| Compound | Symmetry | Theory | Result |
|---|---|---|---|
| Ga2Rb2Si3O10 | No. 5 | DFT-r2SCAN | average Bader charge of Rb 0.90 e; average Bader charge of Ga 2.00 e; average Bader charge of Si 3.32 e; average Bader charge of O -1.58 e |
| V-W-Mo compound V7W2Mo2 | No. 12 | DFT-r2SCAN | average Bader charge of V 0.52 e; average Bader charge of W -1.09 e; average Bader charge of Mo -0.74 e |
| Mg-Al compound Mg2Al7 | No. 162 | DFT-r2SCAN | average Bader charge of Mg 1.50 e; average Bader charge of Al -0.43 e |
| TaFe4Al | F-43m | DFT-r2SCAN | average Bader charge of Ta 0.85 e; average Bader charge of Fe -0.50 e; average Bader charge of Al 1.14 e |
| dimolybdenum nitride | No. 194 | DFT-r2SCAN | average Bader charge of Mo 0.70 e; average Bader charge of N -1.41 e |
| lithium thallium gallium iodide LiTl3Ga2I6 | No. 12 | r2SCAN+rVV10 | average Bader charge of Li 0.92 e; average Bader charge of Tl 0.57 e; average Bader charge of Ga 0.56 e; average Bader charge of I -0.63 e |
| Ti2ZnIn | I4/mmm | DFT-r2SCAN | average Bader charge of Ti 0.92 e; average Bader charge of Zn -0.86 e; average Bader charge of In -0.99 e |
| ZrV2Te6 | C2/m | r2SCAN+rVV10 | average Bader charge of Zr 1.67 e; average Bader charge of V 1.14 e; average Bader charge of Te -0.66 e |
| Sc-Ir-Pt compound Sc2IrPt | No. 123 | DFT-r2SCAN | average Bader charge of Sc 1.66 e; average Bader charge of Ir -1.71 e; average Bader charge of Pt -1.61 e |
| neodymium molybdenum oxide Nd2Mo4O15 | No. 2 | DFT-r2SCAN | average Bader charge of Nd 2.36 e; average Bader charge of Mo 2.78 e; average Bader charge of O -1.06 e |
| Y-Co-Au compound Y8CoAu2 | No. 12 | DFT-r2SCAN | average Bader charge of Y 1.15 e; average Bader charge of Co -3.12 e; average Bader charge of Au -3.04 e |
| silver zinc iodide | No. 31 | r2SCAN+rVV10 | average Bader charge of Ag 0.33 e; average Bader charge of Zn 0.81 e; average Bader charge of I -0.37 e |
| CsK2MnCl8 | P2/m | r2SCAN+U+rVV10 | average Bader charge of Cs 0.89 e; average Bader charge of K 0.86 e; average Bader charge of Mn 1.67 e; average Bader charge of Cl -0.53 e |
| Y-Cu-Al compound Y2CuAl | No. 225 | DFT-r2SCAN | average Bader charge of Y 1.48 e; average Bader charge of Cu -1.25 e; average Bader charge of Al -1.72 e |
| Hf-Ir-Sn compound Hf6IrSn2 | No. 189 | DFT-r2SCAN | average Bader charge of Hf 1.03 e; average Bader charge of Ir -2.80 e; average Bader charge of Sn -1.69 e |
| FrVS2O8 | No. 147 | r2SCAN+U | average Bader charge of Fr 0.95 e; average Bader charge of V 2.09 e; average Bader charge of S 4.11 e; average Bader charge of O -1.41 e |
| CaRh6Zn5 | Immm | DFT-r2SCAN | average Bader charge of Ca 1.23 e; average Bader charge of Rh -0.54 e; average Bader charge of Zn 0.40 e |
| cesium potassium calcium fluoride Cs3KCa2F9 | No. 164 | DFT-r2SCAN | average Bader charge of Cs 0.92 e; average Bader charge of K 0.88 e; average Bader charge of Ca 1.66 e; average Bader charge of F -0.77 e |
| copper iron selenide Cu2FeSe4 | No. 74 | DFT-r2SCAN | average Bader charge of Cu 0.52 e; average Bader charge of Fe 1.02 e; average Bader charge of Se -0.51 e |
| gold chromium oxide AuCr3O8 | No. 12 | r2SCAN+U | average Bader charge of Au 0.75 e; average Bader charge of Cr 2.14 e; average Bader charge of O -0.90 e |
| Tb4Si2O7S3 | No. 141 | DFT-r2SCAN | average Bader charge of Tb 2.15 e; average Bader charge of Si 3.31 e; average Bader charge of O -1.61 e; average Bader charge of S -1.32 e |
| calcium lanthanum bismuth oxide Ca2LaBiO6 | No. 14 | DFT-r2SCAN | average Bader charge of Ca 1.60 e; average Bader charge of La 2.13 e; average Bader charge of Bi 2.58 e; average Bader charge of O -1.32 e |
| SrCaZr8P12O48 | No. 2 | DFT-r2SCAN | average Bader charge of Sr 1.73 e; average Bader charge of Ca 1.72 e; average Bader charge of Zr 2.82 e; average Bader charge of P 3.91 e; average Bader charge of O -1.52 e |
| KAsO3 | Pbcn | DFT-r2SCAN | average Bader charge of K 0.89 e; average Bader charge of As 2.77 e; average Bader charge of O -1.22 e |
| Zr3Ti3CoAs2 | P-62m | DFT-r2SCAN | average Bader charge of Zr 1.14 e; average Bader charge of Ti 0.95 e; average Bader charge of Co -2.41 e; average Bader charge of As -1.95 e |
| IrBaSbO6 | No. 149 | DFT-r2SCAN | average Bader charge of Ba 1.72 e; average Bader charge of Ir 2.06 e; average Bader charge of Sb 2.98 e; average Bader charge of O -1.13 e |
| Ta3S8Br6 | No. 2 | r2SCAN+rVV10 | average Bader charge of Ta 2.08 e; average Bader charge of S -0.41 e; average Bader charge of Br -0.49 e |
| Pt-Cu compound PtCu2 | No. 141 | DFT-r2SCAN | average Bader charge of Pt -0.55 e; average Bader charge of Cu 0.27 e |
| Ca-Rh-Pd-In compound CaRhPdIn | No. 216 | DFT-r2SCAN | average Bader charge of Ca 1.30 e; average Bader charge of Rh -0.90 e; average Bader charge of Pd -0.76 e; average Bader charge of In 0.35 e |
| potassium lanthanum zirconium selenide K3La3ZrSe8 | No. 166 | r2SCAN+rVV10 | average Bader charge of K 0.81 e; average Bader charge of La 1.85 e; average Bader charge of Zr 2.10 e; average Bader charge of Se -1.26 e |
| Cu-Zn-Ga compound Cu2Zn5Ga12 | No. 12 | DFT-r2SCAN | average Bader charge of Cu -0.23 e; average Bader charge of Zn 0.06 e; average Bader charge of Ga 0.01 e |
| yttrium cobalt platinum germanide Y2CoPt4Ge3 | No. 115 | DFT-r2SCAN | average Bader charge of Y 1.84 e; average Bader charge of Co 0.34 e; average Bader charge of Pt -1.21 e; average Bader charge of Ge 0.27 e |